DFT results

Ag3Au4Pd2 [C2/m]; r2SCAN; PDOS(E_F) of palladium 4d orbitals per eV per atom of Pd 0.29; PDOS(E_F) of silver 4d orbitals per eV per atom of Ag 0.052; PDOS(E_F) of gold 5d orbitals per eV per atom of Au 0.074
Fe3Ru [Pmmn]; r²SCAN+SOC; orbital magnetic moment of ruthenium with spins along the b axis 0.004 μ_B
SrZrCl6 [R-3]; r²SCAN+rVV10; formation enthalpy -2.43 eV per atom
C2HfN2Nb3 [Pmmm]; HSE06 (remark: doubtful: it includes the strain energy of another functional's geometry); formation enthalpy -1.00 eV per atom
Mo4Pt4Ru4TaW3 [Immm], -4.5% biaxial strain in (001), no Poisson relaxation; HSE06; calculated band gap 0.00 eV
MgZrBi2 [P4/mmm]; r²SCAN+rVV10; 11 component of the elastic stiffness tensor in Voigt notation 112 GPa; 12 component of the elastic stiffness tensor in Voigt notation 54.7 GPa; 13 component of the elastic stiffness tensor in Voigt notation 40.2 GPa; 33 component of the elastic stiffness tensor in Voigt notation 128 GPa; 44 component of the elastic stiffness tensor in Voigt notation 17.4 GPa; 66 component of the elastic stiffness tensor in Voigt notation 57.5 GPa
AlCa2GaIr2(001) surface [C2/c], 4.2-Å-thick slab; SG4; workfunction 2.90 eV
C10H10AuCl5N2 [Ibam]; r²SCAN+rVV10; N 2p electron count per atom (filled states) 3.4; barycentre of the filled part of the N 2p band referenced to the valence band edge E_v -6.54 eV; H 1s electron count per atom (filled states) 0.6; barycentre of the filled part of the H 1s band referenced to the valence band edge E_v -6.08 eV; Au 5d electron count per atom (filled states) 9.0; barycentre of the filled part of the Au 5d band referenced to the valence band edge E_v -3.59 eV
Ga2Nb3Pt4 [C2/m]; r2SCAN; 11 component of the elastic stiffness tensor in Voigt notation 326 GPa; 12 component of the elastic stiffness tensor in Voigt notation 164 GPa; 13 component of the elastic stiffness tensor in Voigt notation 190 GPa; 22 component of the elastic stiffness tensor in Voigt notation 385 GPa; 23 component of the elastic stiffness tensor in Voigt notation 151 GPa; 33 component of the elastic stiffness tensor in Voigt notation 323 GPa
Co2Ni4Si3 [Pnma]; r2SCAN; mass density 7.59 g cm⁻³; energy relative to competing phases 1 meV atom⁻¹; cohesive energy per atom 5.13 eV per atom; DOS at E_F 0.46 per eV per atom
Au5Ir2La4 [P2/m]; r2SCAN; unscreened Drude plasma energy 2.74 eV; minimum unscreened plasma energy over polarizations 2.08 eV; lowest bulk plasmon energy 12.26 eV; quasi-static Q_LSPR (−ε_1/ε_2) at 633 nm 0.01; solar-weighted absorptance of an optically thick sample 46 %; visible light transmittance of a 10 nm film 29 %
ordered ZnSe0.8S0.2 [R3m]; r2SCAN (remark: signs depend on the cell's orientation); linear electro-optic coefficient r33 2.70 pm/V; linear electro-optic coefficient r22 -1.90 pm/V; linear electro-optic coefficient r51 -1.30 pm/V; linear electro-optic coefficient r13 -1.29 pm/V
Al8Au4SiSr(001) surface [P4mm], terminated by a half-occupied layer of Sr over Si and, on the other side, terminated by a half-occupied layer of Sr over Au; r2SCAN; mean surface energy γ 1.10 J m⁻²; mean tensile surface stress averaged over in-plane directions 0.8 N/m
K3NaO9Pu2 [P-3m1]; r²SCAN+U; average volume per atom 15.3 Å^3/atom
Hf2NiS4 [Cm], conduction-band electrons; HSE06+SOC; Seebeck coefficient S at T = 900 K and doping concentration 1e+18 cm⁻³ -352 μV K⁻¹; Seebeck coefficient S at T = 900 K and doping concentration 1e+19 cm⁻³ -514 μV K⁻¹; Seebeck coefficient S at T = 900 K and doping concentration 1e+20 cm⁻³ -327 μV K⁻¹; Seebeck coefficient S at T = 900 K and doping concentration 1e+21 cm⁻³ -145 μV K⁻¹
Mg3MnN2O [P4/mmm]; CHGNet 0.3.0 (machine-learned potential); elastic stiffness constant C44 37.38 GPa; ν (Hill average) 0.286; polycrystalline longitudinal sound velocity 6.548 km s⁻¹; transverse elastic wave velocity in the polycrystal 3.586 km s⁻¹; θ_D^el 532.1 K
Cu2GaLaO7Sr2 [Ima2], temperature: 300 K; r2SCAN; phonon thermal conductivity (κ_ph) 3.0 W m⁻¹ K⁻¹; isotopically pure κ_ph 3.0 W m⁻¹ K⁻¹; lattice thermal conductivity including grain-boundary scattering (100 nm grains) 2.5 W m⁻¹ K⁻¹; lattice thermal diffusivity α_L 1.2 mm²/s; C_V per unit volume 2.57 MJ/(m³ K); specific-heat-weighted anharmonic phonon linewidth in percent of frequency 2.8
PPtSr [P213]; r2SCAN; reflectivity at 450 nm 44 %; reflectivity at 550 nm 40 %; reflectivity at 633 nm 34 %; reflectivity at 650 nm 37 %
Li3Nd3O12W2 [Ia-3d]; r2SCAN; average volume of lithium atoms by Bader partitioning 2.9 Å3; average volume of neodymium atoms by Bader partitioning 15.9 Å3; average volume of tungsten atoms by Bader partitioning 8.6 Å3; average volume of oxygen atoms by Bader partitioning 14.2 Å3
ordered Hf0.5Zr0.5O2 [Pc], (001) in-plane biaxial strain of -1%; r2SCAN; calculated lowest direct bandgap 4.750 eV
As6Ga7P [I-4m2], in the Ga7PSb6 lattice; MACE-MPA-0 (machine-learned potential); lowest Γ-point phonon frequency excluding acoustic modes (imaginary reported as negative) 40.60 cm⁻¹
Ce2RhIn8 [P4/mmm]; r2SCAN; N(E_F) 0.51 per eV per atom
B4F2Gd4O11 [C2/c], temperature: 300 K; r2SCAN; median mean free path of heat-carrying phonons 14 nm; median phonon group velocity (heat-carrying modes) 2.5 km s⁻¹; κ-weighted median phonon relaxation time 5.4 ps
Ga3AlSb4 [P-43m], O on Sb's site; r²SCAN+rVV10 with HSE06 band edges (remark: further charges may be stable); zero-phonon line for electron capture in charge state +1 0.56 eV; relaxation energy E_rel (electron capture, initial charge +1) 0.30 eV; mean phonon energy ħω for electron capture at q = +1 11 meV; Huang–Rhys factor S (lower bound, electron capture, q = +1) 27.8; classical barrier for electron capture by multiphonon emission at a center of charge +1 0.06 eV
BiInS3 [Pnma], Bi self-interstitial, growth conditions giving the lowest defect formation energy; r²SCAN+rVV10 with HSE06 band edges (remark: further charges may be stable; From another starting structure this defect rearranged the whole cell, so a lower form exists, its energies are upper limits, and its levels may be wrong); formation energy E_f of the defect with charge +3 for a Fermi level at the top of the valence band -2.61 eV; formation energy E_f of the defect with charge +1 for a Fermi level at the top of the valence band 0.48 eV
ordered Si1.5Ge0.5C(100) surface [Pmn21], 7.8-Å-thick slab; LDA (remark: doubtful: it includes the strain energy of another functional's geometry); surface energy σ 1.96 J m⁻²
Ag2BaF6Pd [C2/m], O atom occupying a F lattice site, Wyckoff site 8j, x = 0.08, y = 0.26, z = 0.37, optimal growth conditions for forming the defect; r²SCAN with HSE06 band edges; formation energy E_f of the defect with charge +1 for a Fermi level at the top of the valence band 0.32 eV; formation energy E_f of the defect with charge 0 for a Fermi level at the top of the valence band 1.19 eV; formation energy E_f of the defect with charge -1 for a Fermi level at the top of the valence band 2.97 eV
BN4PSi [R3]; r2SCAN; electron–LO-phonon coupling constant α_e 1.91; electron polaron binding energy 230 meV; electron polaron mass 2.6 m_0; Fröhlich polaron coupling constant for holes 1.61; hole polaron binding energy 192 meV; polaron effective mass m_p* (holes) 1.7 m_0
F5OV2 [P1]; r²SCAN+U; pressure derivative of the band gap -73.9 meV/GPa; calculated change in band gap per unit volumetric strain 1.67 eV; fractional change in magnetic moment per fractional change in volume 0.10; bulk modulus 22.6 GPa
Cr3Mn3Te8 [R-3m]; HSE06; calculated band gap in one spin channel 2.27 eV
ZnO(0001) covered by Fe3Sn; r²SCAN with HSE06 band edges (remark: this method failed its lab check); Schottky barrier height for holes 2.54 eV
Mg2N4SiSn [I-42m]; r2SCAN; average on-site IFC (Mg) 200 N/m; average on-site IFC (Sn) 349 N/m; average on-site IFC (Si) 491 N/m; average on-site IFC (N) 298 N/m